First-principles data

C20H22CdN8O6 (space group P-1), (012) slab, outermost layer H (out of CH), subsurface H (out of CNH), C (out of C2N), H (out of CH), H, N (out of O2NH), H, C (out of CH), C, H (out of CH), H, O2H (out of O2NH), H, C (out of CH), CN (out of C2N), CN (out of CNH), CO, C, NH, C (out of CH) and CdC2H2, from the bulk band edges | HSE06 | surface ionization potential: 5.40 eV
RaAg2SnSe4 (space group I222), (010) surface, 11.3 Å film | BEEF-vdW | surface ionization potential: 5.58 eV
O2 Pb1 (space group Pnma), (001) slab, 14.1 Å film | PBEsol (remark: doubtful: the cells may differ in a second way, such as a distortion that only some of them made, so their differences needn't come from the stated change) | surface ionization potential: 7.89 eV
stannite-type Cu2MgSnS4, (001) slab | r2SCAN+rVV10 | surface ionization potential: 5.16 eV
C2 Cu1 N3 (space group Cmcm), (100) slab, outermost layer C2 Cu1 N3, subsurface C2 Cu1 N3, from the bulk band edges | HSE06 | surface ionization potential: 6.51 eV
I2 Pb3 S2 (space group C2/m), (110) slab, 12.3 Å film | HISS+SOC | surface ionization potential: 6.09 eV
Ag2 Al2 S3 Se1 (space group C2), (001) slab, outermost layer S, subsurface Al, from the bulk band edges | r²SCAN | surface ionization potential: 6.38 eV
orthoferrite TmFeO3, (100) slab, outermost layer 2 O, subsurface Tm, from the bulk band edges | r2SCAN+U (remark: 4f levels left out) | surface ionization potential: 6.29 eV
Lu1 O4 W1 (space group P2/c), (11-1) slab | r2SCAN+U+rVV10 | surface ionization potential: 5.11 eV
B1 Fe1 Mn1 O4 (space group Pnma), (210) slab, outermost layer 3 O, subsurface O, from the bulk band edges | HSE06 | surface ionization potential: 5.59 eV
Ba3Hf2TiO9 (space group P-3m1), (10-12) surface, ending in half a plane of O over Ba3Hf2TiO3, from the bulk band edges | r²SCAN | surface ionization potential: 6.36 eV
Ga2 Mg1 O4 (space group P4_122), (100) slab, outermost layer half a layer of Ga2O4, subsurface MgGa3O4, from the bulk band edges | r²SCAN | surface ionization potential: 7.96 eV
Cd2 S3 Zn1 (space group Imm2), (100) slab, outermost layer Cd2 S3 Zn1, subsurface Cd2 S3 Zn1, from the bulk band edges | r²SCAN | surface ionization potential: 6.24 eV
As1 Cd2 Ge2 P3 (space group C2), (001) slab, outermost layer half a layer of As, subsurface Cd, from the bulk band edges | HSE06 | surface ionization potential: 4.87 eV
antifluorite Li2O, (311) slab, 18.0 Å film | mBEEF | surface ionization potential: 4.61 eV
As4 Hg1 Mg1 Sn2 (space group I-4), (110) slab, outermost layer HgSnAs2, subsurface MgSnAs2, from the bulk band edges | r2SCAN+rVV10 | surface ionization potential: 5.25 eV